First-principles data

We ran HSE06 + SOC on electron carriers in MgSiF6 (space group R-3) and found that its Seebeck coefficient at 600 K (doping 1e+18 per cm³) is -508 μV/K, its Seebeck coefficient at 600 K (doping 1e+19 per cm³) is -312 μV/K and its Seebeck coefficient at 600 K (doping 1e+20 per cm³) is -134 μV/K. We ran r²SCAN+rVV10 with HSE06 band edges on Fm-3m Rh(111) on I-42d SiO2(100) (remark: this method failed a lab check: a barrier's change between two metals on one substrate) and found that its electron barrier is 3.79 eV and its hole barrier is 4.03 eV. We ran r2SCAN meta-GGA on Mg3O(CO3)2 (space group I-42m) and found that its bulk modulus is 78 GPa. When CuC2O2N2H10Cl2 (space group P-1) is calculated with r²SCAN+rVV10, the isochoric specific heat at 298 K is 0.917 J/(g K). We ran HSE06 hybrid DFT on a neutral Si vacancy in Nb10Si6C (space group P-31m) (34-atom cell, from the pure elements) (remark: doubtful: it includes the strain energy of another functional's geometry) and found that its formation energy is 3.7 eV. When LaMg2Au4In (space group R-3m) is calculated with r2SCAN meta-GGA, the field gradient's asymmetry (La) is 0.00, the field gradient Vzz (Mg) is 1.71 ×10²¹ V/m² and the field gradient's asymmetry (Mg) is 0.00. When CsSbTeO6 (space group P312) is calculated with r2SCAN meta-GGA, the nearest neighbours (Te–O) is 1.94 Å, the nearest neighbours (Sb–O) is 2.00 Å and the nearest neighbours (Cs–O) is 3.08 Å. When MnSb2 (space group Pa-3) is calculated with r2SCAN meta-GGA, the formation energy is -0.1 eV per atom. When ScZrPd3 (space group C2/m) is calculated with r2SCAN meta-GGA, the absorption of a small sphere in water (400 to 700 nm) is 13 μm²/μm³ and the absorption of a small sphere in water (700 to 1350 nm) is 6.4 μm²/μm³. When amorphous B37N25Si22H16 at 2.419 g/cm³ is calculated with r²SCAN+rVV10 (remark: a learned potential made the glass), the Young's modulus is 187.396 GPa, the mean coordination is 3.940, the mean bond length is 1.776 Å, the formation energy is -0.348 eV/atom and the pressure is 3.310 GPa. We ran HSE06 + SOC on free holes in BaYAuTeSe2 (space group Cmcm) and found that its Seebeck coefficient at 600 K (doping 1e+18 per cm³) is 548 μV/K, its Seebeck coefficient at 600 K (doping 1e+19 per cm³) is 351 μV/K, its Seebeck coefficient at 600 K (doping 1e+20 per cm³) is 165 μV/K and its Seebeck coefficient at 600 K (doping 1e+21 per cm³) is 49 μV/K. When LaZn5 (space group P6/mmm) is calculated with r2SCAN meta-GGA, the bulk modulus is 81 GPa.